ordered Ge₀.₄Si₀.₆ [I4̄m2], V_Ge[0] (next to 2 Ge and 2 Si), supercell size: 50 atoms, chemical potential limit: Si-rich | r²SCAN | E_form 3.44 eV
BaP₃Pt₂ [P2₁/c], V_P[0], Wyckoff 4e, x = 0.07, y = 0.12, z = 0.57, phosphorus-rich growth conditions | r²SCAN | E_form 3.28 eV
NbSe₅Te₃W₃ [P3m1], V_Se[0] (site 1 of 5), 36-atom simulation cell, with respect to the elemental phases | r2SCAN+rVV10 | E_form 3.52 eV
GeP₂Zr₄ [P2₁/m], V_P[0], 28-atom simulation cell, with respect to the elemental phases | r2SCAN+SOC (remark: doubtful: it includes the strain energy of another functional's geometry) | E_form 3.85 eV
ordered Hg₀.₂₅Zn₀.₇₅S [Pm], V_S[0] (site 4 of 4), 32-atom simulation cell, with respect to the elemental phases | HSE06 | E_form 1.53 eV
Co₅Fe₄Ni₇ [P2/m], V_Fe[0] (site 4 of 4), 32-atom simulation cell, with respect to the elemental phases | PBEsol | E_form 2.17 eV
ordered Zr₀.₅Ti₀.₅Te₂ [P2/m], Zr_Ti[0], 24-atom simulation cell, with respect to the elemental phases | MACE-MPA-0 (machine-learned potential) (remark: doubtful: it includes the strain energy of another functional's geometry) | E_form -0.50 eV
CrPSe₄ [P1̄], Liᵢ[0], 36-atom simulation cell, with respect to the elemental phases | HSE06 (remark: doubtful: it includes the strain energy of another functional's geometry) | E_form -1.19 eV
LaO₂SbY [I4mm], V_Sb[0], 25-atom simulation cell, with respect to the elemental phases | r2SCAN+SOC (remark: doubtful: it includes the strain energy of another functional's geometry) | E_form 1.13 eV
Bi₂Hf₃ZnZr₃ [P31m], Hf_Bi[0], 27-atom simulation cell, with respect to the elemental phases | r²SCAN | E_form 2.69 eV
Al₃Cu₂Sc [P6/mmm], Sc_Cu[0], 36-atom simulation cell, with respect to the elemental phases | AM05 (remark: doubtful: it includes the strain energy of another functional's geometry) | E_form 1.81 eV
Al₆As₃P₂Sb [Pmm2], V_Al[0] (site 6 of 6), 24-atom simulation cell, with respect to the elemental phases | r2SCAN+D3(BJ)-ATM | E_form 3.23 eV